| Formula | Space group | Method | Result |
|---|---|---|---|
| Ga1 O3 Sc1 | R$\bar{3}$ | r²SCAN | cell volume (hexagonal axes) 319.2 Å³; number of formula units Z 6; volume per atom 10.64 Å³ |
| Ca2 Nd1 O6 Ta1 | P2$_1$ | HSE06 | unit cell volume 268.8 Å³; number of atoms in the cell 20 |
| Cl8 Mn3 Na1 | C2/m | r2SCAN+rVV10 | unit cell volume (24 atoms) 545.8 Å³ |
| Cu1 In1 Ni2 | I4/mmm | LDA | cell volume (8 atoms) 98.93 Å³ |
| Ge1 N2 O1 Si1 | P2$_1$ | PBE | unit cell volume 132.0 Å³; number of atoms in the cell 10 |
| Cd1 S2 Zn1 | Pmc2$_1$ | r2SCAN+rVV10 | unit cell volume 176.1 Å³; number of formula units Z 2 |
| Br6 Cs1 Ga1 | P1 | PBEsol | unit-cell volume 312.1 Å³; number of atoms in the cell 8 |
| Ga8Te2Se3S3 | Cm | r2SCAN+D3(BJ) | volume of the conventional unit cell (32 atoms) 797.3 Å³ |
| GeS | C2/m | r2SCAN+rVV10 | cell volume 195.7 Å³; number of formula units Z 4 |
| auricupride (Cu$_3$Au) | - | optB86b-vdW | unit cell volume (Z = 1) 52.76 Å³ |
| B4 Ti1 V1 | Immm | r²SCAN | volume of the unit cell 97.44 Å³; number of formula units Z 2 |
| Mo1 Ni1 | Pm$\bar{3}$m | r²SCAN | cell volume (2 atoms) 26.28 Å³; volume per atom 13.14 Å³ |
| Bi1 Co4 Sb3 Zr4 | P$\bar{4}$3m | PET-OMat-S (machine-learned potential) | unit cell volume 230.1 Å³; number of formula units Z 1 |
| Bi7 Te9 Y8 | Pmm2 | r2SCAN+rVV10 | cell volume (Z = 1) 706.8 Å³; volume per atom 29.45 Å³ |
| Mo1 Ti1 Zr1 | P4/nmm | r²SCAN | cell volume V 110.8 Å³; number of atoms in the cell 6; volume per atom 18.47 Å³ |
| Sn2Si3Ge5 | Cm | PBEsol | conventional cell volume 480.1 Å³; number of formula units Z 2 |
| Ba2 Ge1 Zn5 | Cmcm | r²SCAN | cell volume V 753.6 Å³; number of atoms in the cell 32 |
| Fe2 Mn1 Pt1 | P$\bar{6}$m2 | MACE-MPA-0 (machine-learned potential) | unit cell volume (Z = 1) 50.87 Å³ |
| Al2 Fe7 | P$\bar{3}$m1 | CHGNet 0.3.0 (machine-learned potential) | unit cell volume 105.7 Å³; number of atoms in the cell 9; volume per atom 11.74 Å³ |
| Ag2 S4 W1 | I$\bar{4}$2m | r2SCAN+rVV10 | unit cell volume (14 atoms) 335.3 Å³ |
| Ni8Cu3ZnGa2Ge5 | Amm2 | r²SCAN | unit cell volume 497.4 Å³; number of atoms in the cell 38 |
| CrAl2 | P6/mmm | LDA | unit cell volume (3 atoms) 39.42 Å³ |
| WB6O12 | R-3 | r²SCAN | cell volume V (hexagonal axes) 803.1 Å³; number of atoms in the cell 57 |
| Cs2 O3 Pb1 | Cmcm | PBE | conventional cell volume 570.0 Å³; number of atoms in the cell 24 |
| Nb2SeS | P-6m2 | PBEsol | unit cell volume 64.68 Å³; number of formula units Z 1; volume per atom 16.17 Å³ |
| Cs2 F8 Ni3 | C2/m | r2SCAN+U | unit cell volume 445.6 Å³; number of formula units Z 2 |
| Cs4NdPm3Se8 | R-3m | r2SCAN+rVV10 | unit cell volume (hexagonal axes, Z = 3) 1621 Å³ |
| InGa2AlSb4 | R3m | r²SCAN | unit cell volume (hexagonal axes) 733.6 Å³; number of formula units Z 3 |
| Mn2FeSn | F-43m | HSE03 | conventional cell volume 272.6 Å³; number of formula units Z 4; volume per atom 17.04 Å³ |
| C1 Cr2 N2 Nb2 | Imm2 | SevenNet-0 (machine-learned potential) | unit-cell volume 153.7 Å³; number of formula units Z 2 |
| B2 HfCo | Pm$\bar{3}$m | r²SCAN | unit cell volume 31.82 Å³; number of formula units Z 1 |
| Hg2 S1 Se1 | P$\bar{4}$m2 | PBEsol | volume of the unit cell 108.9 Å³; number of formula units Z 1 |